Calculations on Au<sub>2</sub>SrZn (R-3m) with SevenNet-l3i5 (machine-learned potential) (remark: without LO-TO splitting) yield a highest optical phonon frequency at Γ of 137 cm^-1.
Calculations on RbLaO2 (P63/mmc) with r2SCAN+D4 (remark: without LO-TO splitting) yield a highest optical phonon frequency at Γ of 440 cm^-1.
With PBEsol, we obtain for C<sub>3</sub>NVZr<sub>3</sub> (R3m) (remark: without LO-TO splitting) a highest optical phonon frequency at Γ of 662 cm^-1.
Calculations on monoclinic AuAgBaF6 (C2) (+4.5% shear, axes [001] and [010]) with SevenNet-l3i5 (machine-learned potential) (remark: without LO-TO splitting) yield a highest optical phonon frequency at Γ of 533 cm^-1.
Calculations on AlBCd<sub>4</sub>Ir<sub>4</sub> (C2/m) (on the lattice of Ir4In4AlB) with PBEsol (remark: without LO-TO splitting) yield a highest optical phonon frequency at Γ of 647 cm^-1.
With r2SCAN+rVV10, we obtain for HfTe<sub>2</sub> (P6<sub>3</sub>mc) (remark: without LO-TO splitting) a highest optical phonon frequency at Γ of 188 cm^-1.
With PET-MAD-S 1.6 (machine-learned potential), we obtain for Nb<sub>5</sub>Pb (Cmmm) (remark: without LO-TO splitting) a highest optical phonon frequency at Γ of 225 cm^-1.
Calculations on CrFe<sub>3</sub>Ir<sub>3</sub>V (P-6m2) with MACE-MPA-0 (machine-learned potential) (remark: without LO-TO splitting) yield a highest optical phonon frequency at Γ of 246 cm^-1.
With PBEsol, we obtain for Li2Nb2Se3S (P3m1) (remark: without LO-TO splitting) a highest optical phonon frequency at Γ of 419 cm^-1.
With EAM (force field), we obtain for Cu<sub>2</sub>W (P6/mmm) (remark: without LO-TO splitting) a highest optical phonon frequency at Γ of 247 cm^-1.
Calculations on Pb<sub>5</sub>STe<sub>4</sub> (C2/m) with PET-MAD-S 1.6 (machine-learned potential) (remark: without LO-TO splitting) yield a highest optical phonon frequency at Γ of 152 cm^-1.
Calculations on Ga<sub>2</sub>N<sub>2</sub>TaTi<sub>3</sub> (P3m1) with PBEsol (remark: without LO-TO splitting) yield a highest optical phonon frequency at Γ of 610 cm^-1.
Calculations on Ni<sub>5</sub>O<sub>6</sub> (C2/m) with r2SCAN+U (remark: without LO-TO splitting) yield a highest optical phonon frequency at Γ of 567 cm^-1.
With r2SCAN, we obtain for L21 AlPd<sub>2</sub>Zr (remark: has imaginary modes; without LO-TO splitting) a highest optical phonon frequency at Γ of 242 cm^-1.
With PBEsol, we obtain for GaO (Imm2) (remark: without LO-TO splitting) a highest optical phonon frequency at Γ of 619 cm^-1.
Calculations on pyrochlore Hf<sub>2</sub>O<sub>7</sub>Y<sub>2</sub> with r2SCAN+D3(BJ) (remark: without LO-TO splitting) yield a highest optical phonon frequency at Γ of 806 cm^-1.
With PET-OMat-S (machine-learned potential), we obtain for Fe<sub>8</sub>Sn (I4/mmm) (remark: without LO-TO splitting) a highest optical phonon frequency at Γ of 272 cm^-1.
With r2SCAN, we obtain for BiMg<sub>3</sub>N (Pm-3m) (remark: without LO-TO splitting) a highest optical phonon frequency at Γ of 418 cm^-1.
With PBEsol, we obtain for Ge<sub>4</sub>HfTi (Amm2) (-2.4% biaxial strain in the (001) plane) (remark: without LO-TO splitting) a highest optical phonon frequency at Γ of 289 cm^-1.
With r2SCAN+rVV10, we obtain for Bi4GeSe7 (P-3m1) (remark: has imaginary modes; without LO-TO splitting) a highest optical phonon frequency at Γ of 186 cm^-1.
With r2SCAN+U, we obtain for NiO<sub>10</sub>Te<sub>2</sub>V<sub>2</sub> (P-1) (remark: without LO-TO splitting) a highest optical phonon frequency at Γ of 901 cm^-1.
With SevenNet-0+D3(BJ) (machine-learned potential), we obtain for LiZrRuSb (F-43m) (remark: without LO-TO splitting) a highest optical phonon frequency at Γ of 352 cm^-1.
Calculations on AlC<sub>2</sub>Hf<sub>4</sub>P (P-6m2) with HSE06 (remark: without LO-TO splitting) yield a highest optical phonon frequency at Γ of 563 cm^-1.
With r2SCAN, we obtain for BiCuO<sub>8</sub>W<sub>2</sub> (P-1) (remark: without LO-TO splitting) a highest optical phonon frequency at Γ of 891 cm^-1.